Computed values

We ran HSE on InLiGeO4 in Pnma, #62 and found that its computed least direct gap is 4.26 eV.
We ran HSE on Rb3PuAs2O8 in C2/m, #12 and found that its computed least direct gap is 3.32 eV.
When ScGeO3 in P-31m is calculated with HSE, the computed least direct gap is 5.15 eV, the computed band gap with spin-orbit coupling is 4.31 eV, the density is 3.93 g/cm³ and the energy above competing phases is 82 meV/atom.
We ran HSE on C11H9F2N5OS in P-1, #2 and found that its computed least direct gap is 2.57 eV and its computed band gap with spin-orbit coupling is 2.57 eV.